Formula	Symmetry	Method	Energy above the ground-state hull [meV atom⁻¹]	Cohesive energy [eV atom⁻¹]	Electronic density of states at the Fermi level N(E_F) [per eV per atom]	Sommerfeld parameter γ from the bare DOS at E_F [mJ/(mol K²)]	ρ [g/cc]	Spin-orbit-corrected formation energy per atom [eV atom⁻¹]
Pd7SnGe2	I4/mmm	r2SCAN meta-GGA	30	4.46	0.30	7.0	10.34	-0.487
PtBi2Te	R-3m	r2SCAN+rVV10	116	3.62	0.48	4.52	11.28	-0.099